DFT results

Crystal  Space group  System  Functional  Remark  Result
AgBiSnS3  P21/m, #11  -  r2SCAN+rVV10 shifted to the HSE06 gap  -  long-wavelength index of refraction 3.44; optical permittivity ε_opt 11.8; RI at 589 nm 4.44; double refraction at long wavelengths 0.386; birefringence (λ = 589 nm) 0.649; threshold energy for direct absorption of 1 per micrometer 1.64 eV
L21 Rh2HfAl  -  -  r2SCAN  -  enthalpy of formation -1.07 eV per atom
V2WMo  P4/mmm  -  r2SCAN  -  V 3d PDOS at E_F (states/eV/V atom) 0.66; W 5d PDOS at E_F (states/eV/W atom) 0.49; Mo 4d PDOS at E_F (states/eV/Mo atom) 0.48
Sr2YWO6  P21/c, #14  -  r2SCAN+U  -  atomic volume 14.0 Å^3/atom
Ag3Br3F  Cmcm  -  r2SCAN+rVV10  -  NN Ag–F separation 2.18 Å; NN Ag–Br separation 2.70 Å
RbYMnTe3  Cmcm, #63  -  r2SCAN+rVV10  -  NN Mn–Te separation 2.69 Å; NN Y–Te separation 3.09 Å; NN Rb–Te separation 3.65 Å
AgAlP2S6  C2, #5  -  r2SCAN and r2SCAN+rVV10  signs depend on the cell's orientation  linear EO (Pockels) coefficient r63 0.03 pm/V; linear EO (Pockels) coefficient r41 0.02 pm/V
RbNdO2 (0001)/hexagonal MoS2 (0001) heterojunction  -  -  r2SCAN+rVV10 with HSE06 band edges  4f levels left out  E_v(film) - E_v(substrate) 0.452 eV; E_c(film) - E_c(substrate) 3.80 eV
Ag2NaNbSe4  I-42m, #121  on the lattice of K2NaNbSe4  PBEsol  -  wavenumber of the lowest-lying optical phonon at the Brillouin zone centre (negative if imaginary) -86.79 cm^-1
TmPd2Si  Pnma  (111) surface  r2SCAN  -  work function φ 3.91 eV
BaSr7Ca5  Imm2, #44  -  r2SCAN  -  μ_0M 0.014 T; spin polarization of the density of states at the Fermi level 12 %
BiMn2O2(AsO4)  Pnma  -  r2SCAN+U  -  b-axis electron effective mass 0.50 m₀; electron effective mass along [001] 0.90 m₀
NbSnS2Se2  C2/m, #12  -  r2SCAN-L  -  density of electronic states g(E) within roughly 0.2 eV on either side of the Fermi level 0.441 states/eV per atom
Rh2GeSb  Pmc21  -  r2SCAN  -  modulus of rigidity 76.5 GPa; E 197 GPa; Poisson's ratio ν 0.29; D_calc 9.76 g/cm³; bulk modulus of elasticity 153 GPa; elastic anisotropy index Aᵁ 0.22
Bi3InSn2Se8  C2/m, #12  -  r2SCAN+rVV10  -  splitting of the top two valence bands 0.18 eV
Mg4Pd3In  P4/mmm, #123  -  r2SCAN  -  elastic constant C11 139 GPa; elastic constant C12 44.3 GPa; elastic constant C13 78.8 GPa; elastic constant C33 87.8 GPa; elastic constant C44 61.1 GPa; elastic constant C66 25.0 GPa